First-principles data

HSE gives cubic IrPS (P213) a cell volume V (Z = 4) of 179.2 Å³ and a volume per atom of 14.93 Å³.
PET-OMat-S (machine-learned potential) gives antiperovskite Ti3InC (Pm-3m) a volume of the unit cell of 76.57 Å³ and a number of atoms in the cell of 5.
HSE predicts that La2NiGa (R3m) (remark: doubtful: it relaxed to a cell whose proportions differ from the given one's by over 8%) has a unit cell volume (hexagonal axes) of 334.0 Å³ and a number of formula units Z of 3.
r²SCAN gives Li5AuO4 (C2/m) a cell volume (Z = 2) of 203.2 Å³ and a volume per atom of 10.16 Å³.